DFT results

Q: What does mBJ give for Be1 Mn1 O2 (space group I-42d) (in the unit cell of BeCdO2)?
A: The calculated band gap Eg is 2.60 eV.

Q: What does HSE06+SOC give for mobile electrons in Cu1 K5 Sb2 (space group R-3m)?
A: The maximum power factor divided by relaxation time at 300 K with a Seebeck coefficient magnitude of at least 100 μV/K is 1.8 ×10¹⁰ W/(m K² s) and the maximum power factor divided by relaxation time at 600 K with a Seebeck coefficient magnitude of at least 100 μV/K is 26 ×10¹⁰ W/(m K² s).

Q: What does HSE06 give for As2 Se6 Sn3 (space group P-3)?
A: The calculated band gap Eg is 0.23 eV.

Task: estimate the r2SCAN+rVV10 result for Cr1 F6 Ge1 In1 (space group P3) (uniaxial strain ε = +0.75% along [11-20]).
Answer: lowest zone-center optical phonon frequency (negative if imaginary) 56.71 cm^-1

Q: What does r2SCAN+U give for B6 Ba2 Mn1 O12 (space group R-3)?
A: The energy above hull (E_hull) is 0.0 meV per atom and the volumetric mass density is 3.94 g/cc.

Task: estimate the r2SCAN result for the Cd 3d core level of chalcopyrite CdSiAs2 (space group I-42d) (reference: cadmium, in space group 194).
Answer: VBM-referenced binding energy (BE) 404.61 eV, ΔBE -0.59 eV, core-level binding energy shift due to initial-state effects -1.17 eV and core-hole screening contribution to the binding energy shift 0.58 eV

Q: What does r2SCAN+rVV10 give for Ag1 Ga1 S5 Zn3 (space group P1)?
A: The volume per atom is 20.1 Å³ per atom.

Q: What does r2SCAN+rVV10 give for Cl29 Hf24 Rb5 (space group C2/m)?
A: The volumetric mass density is 6.67 g/cc, the energy relative to competing phases is 43 meV per atom, the E_coh per atom is 5.11 eV atom⁻¹ and the D(EF) is 0.15 per eV per atom.

Task: estimate the r2SCAN result for Fr1 P3 Zn4 (space group P4/mmm).
Answer: electron DOS effective mass 0.62 m_0, electron effective density of states (Nc) at 300 K 1.2e+19 per cm³, energy distance from the lowest conduction band to the next 1.14 eV, hole eff. mass 0.74 m_0, hole DOS effective mass 1.8 m_0 and valence-band effective DOS at 300 K 6.3e+19 per cm³

Q: What does r2SCAN give for Bi14 Mo1 O24 (space group I4/m)?
A: The energy separation between the two highest valence bands is 0.00 eV.

Task: estimate the r2SCAN+rVV10 shifted to the HSE06 gap result for KLu(C2O4)2·4H2O (space group I4_1/a).
Answer: E_onset (direct absorption, α = 1/μm) 5.75 eV, calculated E_onset − Eg 0.46 eV, E_onset (direct absorption, α = 10/μm) 6.45 eV, coefficient of direct absorption for 589 nm light 0.00 per μm and limiting efficiency of a 0.5-micrometre-thick solar cell based on the direct absorption spectrum 0.0 %

Task: estimate the MS2 result for Al1 Ir1 (space group P2_13).
Answer: calculated band gap Eg 0.00 eV

Task: estimate the r2SCAN result for the C3 Si4 Sr4(001) surface (space group P2_1).
Answer: surface energy γ 0.61 J m⁻²

Q: What does r2SCAN give for Ir3 Pt1 Si4 Zr2 (space group P-4m2)?
A: The DOS at EF is 0.28 per eV per atom.

When As2O3 (P21/c) is measured, the formation enthalpy is -653 kJ/mol (monoclinic, 298 K).
Q: What does r2SCANh give for claudetite (As2O3) (space group P21/c)?
A: The formation enthalpy is -1.26 eV atom⁻¹.

Q: What does r2SCAN give for Ce2 In1 (space group P6_3/mmc)?
A: The calculated band gap Eg is 0.00 eV.

Task: estimate the PBEsol result for Na1 P1 Rb2 (space group P6_3/mmc).
Answer: electron effective mass m* 0.12 m_0

Q: What does r2SCAN+U give for F16 Mn7 (space group R-3)?
A: The shear modulus G is 25.8 GPa, the elastic modulus is 69.0 GPa, the Poisson ratio (ν) is 0.34, the volumetric mass density is 3.64 g/cc, the bulk modulus is 69.9 GPa and the Ranganathan–Ostoja-Starzewski anisotropy index is 0.44.

Q: What does r2SCAN give for Sc3O2N (space group Immm)?
A: The intraband plasma frequency is 5.98 eV, the root-mean-square Fermi velocity is 7.12 ×10⁵ m/s, the interconnect figure of merit ρλ is 10.1 ×10⁻¹⁶ Ω m², the lowest free-carrier plasma energy is 5.21 eV, the maximum Drude plasma frequency is 6.69 eV and the resistivity–mean free path product along the best axis is 8.33 ×10⁻¹⁶ Ω m².

Q: What does r2SCAN give for α-PbO2-type germanium dioxide ((001) biaxial strain, ε = -0.75%)?
A: The elastic strain energy is 1.570 meV per atom and the half-trace of the in-plane stress tensor (compression negative) is -3.726 GPa.

Q: What does r2SCAN shifted to the HSE06 gap give for Na2AcPuO6 (space group P21/c)?
A: The n∞ is 2.11, the high-frequency relative permittivity is 4.43, the n(589 nm) is 2.21, the birefringence Δn at long wavelengths is 0.016, the birefringence at a wavelength of 589 nm is 0.020 and the Abbe number is 12.

Task: estimate the r2SCAN+rVV10 result for the hexagonal Hf (10-11)/orthorhombic As2SO6 (001) interface (remark: this method failed a lab check: work of separation).
Answer: work of separation (WoS) 4.19 J m⁻²

Q: What does r2SCAN+rVV10 give for the cubic TiC (100)/hexagonal GaN (10-10) interface?
A: The shortest interfacial contact distance is 1.55 Å and the interface dipole (ID) is 0.19 eV.

Task: estimate the r2SCAN+U result for Ge1 Mn1 O6 Te1 (space group P312).
Answer: single-axis rms displacement u_rms (Mn, 0 K) 0.045 Å, single-axis rms displacement u_rms (Ge, 0 K) 0.034 Å, single-axis rms displacement u_rms (Te, 0 K) 0.028 Å and single-axis rms displacement u_rms (O, 0 K) 0.052 Å

Q: What does r2SCAN+rVV10 give for As4 Ba3 Mg2 (space group C2/m) (for T = 300 K)?
A: The phonon thermal conductivity along the a axis is 2.0 W/mK, the lattice thermal conductivity along the b axis is 3.2 W/mK and the lattice thermal conductivity κl in the c direction is 1.8 W/mK.

Q: What does r2SCAN+U+rVV10 give for Br8 Cu1 K1 Mn2 (space group P-3)?
A: The ρλ along the worst axis is 470 ×10⁻¹⁶ Ω m² and the spin polarization P of the electric current is 100 %.

Task: estimate the r2SCAN result for Ga1 Hf1 Mg1 Pt1 (space group F-43m) (remark: metallic, and in good metals electrons carry most of the heat).
Answer: bulk/shear modulus ratio 3.57, longitudinal wave velocity 4.02 km/s, shear wave velocity 1.82 km/s, mean sound speed 2.05 km/s, ΘD 236 K and κph,min 0.64 W/mK

Task: estimate the r2SCAN+SOC result for N3 Nb2 Ti2 (space group I4/mmm).
Answer: volume per atom 11.3 Å³ per atom

Q: What does mBJ give for K2 Mg1 S4 Zr1 (space group P2/m) (remark: doubtful)?
A: The hole eff. mass (directional harmonic avg.) is 0.905 m_0.

Task: estimate the r2SCAN result for B1 Fe2 Rh6 (space group Fm-3m).
Answer: magnetisation μ0M 0.90 T and spin polarization of the density of states at the Fermi level 32 %

Q: What does r2SCAN give for CaCuRhF6 (space group P42nm)?
A: The static dielectric constant κ is 10.4.

Q: What does r2SCAN+rVV10 with HSE06 band edges give for a sulfur-for-arsenic substitution (SAs) in As4 Sn1 Sr3 (space group Pnma) (Wyckoff 4c, x = 0.18, y = 0.25, z = 0.79, in the chemical potential limit that most favors the defect) (remark: further charges may be stable)?
A: The defect formation energy at the valence band maximum (q = +1) is 0.30 eV.